LiSr2PtO6 [P21/c] was studied in r²SCAN, where its strontium 4d density of states at the Fermi energy per eV per strontium atom equals 0.012, its platinum 5d density of states at the Fermi energy per eV per platinum atom equals 0.11 and its oxygen 2p density of states at the Fermi energy per eV per oxygen atom equals 0.12.